Formula; Symmetry; Method; Result; experimental value
MoCoSeO6; P21212, no. 18; r2SCAN+U+rVV10; "TN 15 K; mean-field ordering temperature 38 K; asymptotic Curie temperature -46 K; magnon bandwidth 6.7 meV; highest magnon speed 2.5 km/s"; -
CrRb2CsH6; Fm-3m, no. 225; DFT (r2SCAN); "TN 5.2 K; mean-field ordering temperature 7.2 K; asymptotic Curie temperature -10 K; magnon bandwidth 1.5 meV"; -
NaIrH2Cl8; C2/m; r2SCAN+rVV10; "TN 58 K; mean-field ordering temperature 140 K; asymptotic Curie temperature -150 K; magnon bandwidth 37 meV; highest magnon speed 27 km/s"; -
MnRbCl2F; P4/mmm, no. 123; r2SCAN+U; "TN 77 K; mean-field ordering temperature 113 K; asymptotic Curie temperature -130 K; magnon bandwidth 12 meV; highest magnon speed 5.8 km/s; minimum magnon velocity v_min 3.2 km/s"; -
NaAg2LuF8; I422; DFT (r2SCAN); "TN 20 K; mean-field ordering temperature 25 K; asymptotic Curie temperature -18 K; magnon bandwidth 15 meV; highest magnon speed 9.0 km/s; minimum magnon velocity v_min 4.9 km/s"; -
MnBa2O4; Pnma, no. 62; r2SCAN+U; "TN 6.7 K; mean-field ordering temperature 20 K; asymptotic Curie temperature -19 K; magnon bandwidth 4.3 meV; highest magnon speed 1.9 km/s; minimum magnon velocity v_min 0.24 km/s"; -
SrVO3; I4/mcm; r2SCAN+U; "TN 124 K; mean-field ordering temperature 171 K; asymptotic Curie temperature 40 K; magnon bandwidth 143 meV; highest magnon speed 26 km/s; minimum magnon velocity v_min 20 km/s"; -
TiCrLaBaO6; Pmma, no. 51; DFT (r2SCAN); "TN 221 K; mean-field ordering temperature 430 K; asymptotic Curie temperature -469 K; magnon bandwidth 86 meV; highest magnon speed 27 km/s"; -
NH4Co(HCO2)Cl2; C2/c; r2SCAN+U+rVV10; "TN 2.5 K; mean-field ordering temperature 12 K; asymptotic Curie temperature -17 K; magnon bandwidth 2.0 meV; highest magnon speed 0.94 km/s; minimum magnon velocity v_min 0.20 km/s"; -
Na2NiAlF7; Imma; r2SCAN+U; "TN 7.8 K; mean-field ordering temperature 14 K; asymptotic Curie temperature -14 K; magnon bandwidth 3.8 meV; highest magnon speed 1.8 km/s; minimum magnon velocity v_min 0.94 km/s"; Néel temperature = 18 K (weberite), Curie-Weiss temperature = -25 K (powder)
HfCrCuS4; P2, no. 3; DFT (r2SCAN); "TN 46 K; mean-field ordering temperature 88 K; asymptotic Curie temperature 64 K; magnon bandwidth 23 meV; highest magnon speed 3.0 km/s; minimum magnon velocity v_min 0.92 km/s"; -
double perovskite TiNiLa2O6; -; r2SCAN+U; "TN 15 K; mean-field ordering temperature 23 K; asymptotic Curie temperature -21 K; magnon bandwidth 6.2 meV; highest magnon speed 4.0 km/s"; -
FeCu3Na4O8; R-3m, no. 166; r2SCAN+U; "TN 172 K; mean-field ordering temperature 380 K; asymptotic Curie temperature 244 K; magnon bandwidth 191 meV; highest magnon speed 2.0 km/s; minimum magnon velocity v_min 1.1 km/s"; -
BiCoPa2O8; I-4; r2SCAN+U; "TN 1.2 K; mean-field ordering temperature 2.7 K; asymptotic Curie temperature -1.8 K; magnon bandwidth 0.41 meV; highest magnon speed 0.20 km/s"; -
CrB2O4; C2/c; r2SCAN+U; "TN 36 K; mean-field ordering temperature 244 K; asymptotic Curie temperature -241 K; magnon bandwidth 32 meV; highest magnon speed 10 km/s; minimum magnon velocity v_min 0.89 km/s"; -
VLaGe3; P63/mmc, no. 194; DFT (r2SCAN); "TN 656 K; mean-field ordering temperature 1080 K; magnon bandwidth 418 meV; highest magnon speed 130 km/s; minimum magnon velocity v_min 100 km/s"; -
InAu2NiO6; C2/c, no. 15; r2SCAN+U; "TN 16 K; mean-field ordering temperature 25 K; asymptotic Curie temperature -0.056 K; magnon bandwidth 20 meV; highest magnon speed 5.9 km/s; minimum magnon velocity v_min 2.5 km/s"; -